First-principles data

HSE gives CaBi2O6 (P-31m) a unit-cell volume (Z = 1) of 132.8 Å³.
MACE-MPA-0 (machine-learned potential) gives BaSrHf2O6 (Amm2) a volume of the conventional unit cell of 290.5 Å³ and a number of atoms in the cell of 20.
HSE06+D3 predicts that Mg2In2S2Se3 (P-3m1) has a volume of the conventional unit cell of 219.5 Å³ and a number of atoms in the cell of 9.
r2SCAN+rVV10 predicts that CuSn2TeS3 (R-3m) has a unit-cell volume (hexagonal axes, Z = 6) of 1012 Å³.
SevenNet-l3i5 (machine-learned potential) predicts that PbMn2S6 (P-31m) (remark: not the ground state; doubtful: it relaxed to a cell whose proportions differ from the given one's by over 8%) has a unit cell volume of 194.0 Å³, a number of atoms in the cell of 9 and a volume per atom of 21.56 Å³.
r2SCAN+rVV10 gives Zr2O3(C4O4) (Cmmm) a unit cell volume of 387.4 Å³ and a number of atoms in the cell of 26.
PET-OMat-S (machine-learned potential) predicts that Ta2RuCoSi2 (R-3m) has a volume of the unit cell (hexagonal axes) of 293.8 Å³ and a number of formula units Z of 3.
r²SCAN predicts that Hf4Os3Ir (Im-3m) has a conventional cell volume of 273.4 Å³, a number of atoms in the cell of 16 and a volume per atom of 17.09 Å³.
GGA-PBEsol gives RbNaMgCl4 (I4mm) a unit-cell volume (Z = 2) of 368.7 Å³.
r²SCAN predicts that CaYAg2Ga4 (Amm2) has a conventional cell volume of 313.6 Å³ and a number of atoms in the cell of 16.
GGA-PBEsol gives B2PN (Cm) a volume of the conventional unit cell of 204.6 Å³ and a number of atoms in the cell of 24.
HSE12s predicts that ZrIr2Ga (I4/mmm) has a unit cell volume of 124.7 Å³ and a number of formula units Z of 2.
r2SCAN+rVV10 gives ScIrSn (Pnma) a volume of the unit cell of 230.9 Å³, a number of atoms in the cell of 12 and a volume per atom of 19.24 Å³.
r²SCAN predicts that Hf2SnC MAX phase (P63/mmc) has a unit cell volume (8 atoms) of 138.6 Å³ and a volume per atom of 17.32 Å³.
GGA-PBEsol predicts that AuAg3 (P63/mmc) has a cell volume V of 133.9 Å³ and a number of atoms in the cell of 8.
r²SCAN predicts that CdMnSe2 (Pmm2) (remark: not the ground state) has a cell volume of 326.6 Å³, a number of atoms in the cell of 12 and a volume per atom of 27.22 Å³.
PBE+D3(BJ) predicts that WMoSe4 (Pmn21) has a volume of the conventional unit cell of 243.2 Å³ and a number of formula units Z of 2.
GGA-PBEsol predicts that TaW2Ga (Ama2) has a cell volume V of 251.8 Å³ and a number of formula units Z of 4.
PBE+U gives BaNiFeF7 (C2) a unit cell volume of 545.6 Å³ and a number of formula units Z of 4.
PET-MAD-S 1.6+D3(BJ) (machine-learned potential) gives CH4N2Te (P21212) a unit cell volume (16 atoms) of 229.4 Å³.
MACE-MPA-0 (machine-learned potential) predicts that HfNbTiO6 (Imm2) has a conventional cell volume of 187.2 Å³ and a number of atoms in the cell of 18.
r2SCAN+rVV10 predicts that KSbBr4 (C2/c) has a cell volume (Z = 4) of 897.8 Å³ and a volume per atom of 37.41 Å³.
LDA predicts that Ir2In3 (P-3m1) has a cell volume V (Z = 1) of 94.08 Å³ and a volume per atom of 18.82 Å³.
r2SCAN+rVV10 gives TiNb2O (C2) a volume of the conventional unit cell (40 atoms) of 568.0 Å³.
r²SCAN gives La2Fe2O3Te2 (I4/mmm) a unit cell volume (18 atoms) of 349.4 Å³ and a volume per atom of 19.41 Å³.
GGA-PBEsol predicts that ZrSi (Cmcm) has a volume of the unit cell of 160.4 Å³, a number of formula units Z of 4 and a volume per atom of 20.06 Å³.
r2SCAN+rVV10 gives Tl2SiS4 (P-1) a unit-cell volume of 363.0 Å³ and a number of formula units Z of 2.
LDA predicts that Zn8SnSiGe2 (I4/mmm) has a volume of the conventional unit cell (24 atoms) of 415.6 Å³.
r2SCAN+rVV10 predicts that Hg2OS (P1) has a cell volume of 1638 Å³, a number of formula units Z of 20 and a volume per atom of 20.47 Å³.
r2SCAN+rVV10 predicts that RaLaAuS3 (Cmcm) has a unit cell volume (24 atoms) of 634.1 Å³ and a volume per atom of 26.42 Å³.
r2SCAN+rVV10 gives HgIn2Cl2 (P21/m) a unit cell volume (Z = 2) of 280.3 Å³.
r²SCAN gives LuAuPd4 (F-43m) a unit cell volume (24 atoms) of 408.5 Å³.